Computed values

Ti4Te5S in C2/m, #12; r²SCAN; real permittivity ε′ at 633 nm 2.5; absorptive part ε_2 of the complex permittivity for 633 nm light 14
GaPt3La4 in Pmm2, #25; r²SCAN; real permittivity ε′ at 633 nm -0.77; absorptive part ε_2 of the complex permittivity for 633 nm light 12
GaRh2CaGe in P4/nmm, #129; r²SCAN; real permittivity ε′ at 633 nm -6.0; absorptive part ε_2 of the complex permittivity for 633 nm light 16
Al2Zn2Ca in I4/mmm, #139; r²SCAN; real permittivity ε′ at 633 nm 3.8; absorptive part ε_2 of the complex permittivity for 633 nm light 24